DFT results

Q: What does hybrid DFT (HSE06) give for CaAu3Ga2 (Cmmm)?
A: The conventional cell volume (12 atoms) is 235.3 Å³.

Q: What does r2SCAN+rVV10 give for RaSeCl (Immm, orthorhombic)?
A: The conventional cell volume (Z = 4) is 433.0 Å³ and the volume per atom is 36.08 Å³.

Task: estimate the DFT-PBEsol result for LuOF (R-3m, rhombohedral).
Answer: conventional cell volume (hexagonal axes) 222.0 Å³ and number of formula units Z 6

Q: What does rSCAN give for tetragonal SrHfO₃?
A: The conventional cell volume (Z = 4) is 270.5 Å³.

Task: estimate the DFT-PBEsol result for Al₃BN₂As₂ (P3m1, trigonal).
Answer: conventional cell volume 111.7 Å³ and number of formula units Z 1

Task: estimate the PET-OMat-S (machine-learned potential) result for IrNiGeSi (Pmn21).
Answer: conventional cell volume 114.2 Å³ and number of atoms in the cell 8

Q: What does DFT (r2SCAN) give for Mg2Rh2Al (I4/mmm)?
A: The conventional cell volume (10 atoms) is 153.4 Å³ and the volume per atom is 15.34 Å³.

Q: What does DFT (r2SCAN) give for In₄GaAs₄Bi (R3m, rhombohedral)?
A: The conventional cell volume (hexagonal axes) is 875.0 Å³ and the number of formula units Z is 3.

Task: estimate the GAM result for HgZn4SSe4 (R3m).
Answer: conventional cell volume (hexagonal axes, 30 atoms) 763.4 Å³

Task: estimate the DFT (r2SCAN) result for In₄AuAs₅ (Imm2, orthorhombic).
Answer: conventional cell volume 552.8 Å³ and number of formula units Z 2

Task: estimate the DFT-PBEsol result for wurtzite ZnS (P6₃mc, hexagonal).
Answer: conventional cell volume 76.83 Å³, number of formula units Z 2 and volume per atom 19.21 Å³

Q: What does DFT (r2SCAN) give for Zr4TiAl3 (Fmmm)?
A: The conventional cell volume (32 atoms) is 628.9 Å³.

Q: What does SevenNet-l3i5 (machine-learned potential) give for NbMoRuNi (P-1)?
A: The conventional cell volume is 58.75 Å³, the number of formula units Z is 1 and the volume per atom is 14.69 Å³.

Q: What does DFT (r2SCAN) give for YCuAg (C2/m, monoclinic)?
A: The conventional cell volume is 235.6 Å³ and the number of formula units Z is 4.

Task: estimate the hybrid DFT (HSE06) result for Sc2CSe (P63/mmc).
Answer: conventional cell volume (8 atoms) 130.2 Å³

Q: What does vdW-DF3-opt2 give for CoSb3 (Im-3)?
A: The conventional cell volume is 745.9 Å³ and the number of formula units Z is 8.